Computed values

ZnRuNiNb (I-4m2, no. 119) was studied in r2SCAN, where its closest Nb–Ni contact distance equals 2.64 Å, its closest Nb–Ru contact distance equals 2.64 Å and its closest Ni–Zn contact distance equals 2.64 Å.
TaIrGe (F-43m) was studied in r²SCAN shifted to the HSE06 gap, where its direct optical absorption coefficient α at λ = 589 nm equals 0.00 per μm and its ideal solar cell efficiency for a 0.5 μm thick absorber with direct absorption only equals 7.5 %.
Within r2SCAN, Al6MnTi (P4/mmm, no. 123) is found to have an interband part of Im ε(ω) at a photon energy of 3 eV of 22 and an interband part of Im ε(ω) at a photon energy of 5 eV of 15.
Within r²SCAN+rVV10, I-42m Cu2CdGeTe4(103) on R3m MoS2(0001) is found to have a work per unit area to separate the interface into two free surfaces of 0.25 J/m^2, a minimum interfacial distance of 2.28 Å and an interfacial dipole shift of 0.07 eV.
Within r²SCAN+rVV10, Tl4PoSe5 (I4/m) is found to have a closest Po–Se contact distance of 2.90 Å and a closest Tl–Se contact distance of 3.00 Å.
V3Nb6O11 (P-3m1, no. 164) was studied in r²SCAN+U, where its shear modulus equals 125 GPa and its elastic modulus equals 313 GPa.
Within HISS, InNbHfC (P-3m1, no. 164) is found to have a calculated band gap E_g of 0.00 eV.
Within r²SCAN + spin-orbit coupling, CoFe2Zr3 (P4/mmm, no. 123) is found to have a magnetocrystalline anisotropy constant of -0.29 MJ/m³, a magnetocrystalline energy of -0.059 meV per magnetic atom and a total spin magnetisation (μ₀M_spin) of 0.23 T.